full-Heusler Fe2SiTi (temperature: 900, bands: hse06, carriers: holes, doping: 19) was studied in AMSET without the carriers' screening of phonons (r2SCAN's bands fitted to HSE06's, with spin-orbit coupling), where its S (AMSET, p = 10¹⁹ cm⁻³, T = 900 K) equals 472 μV K⁻¹.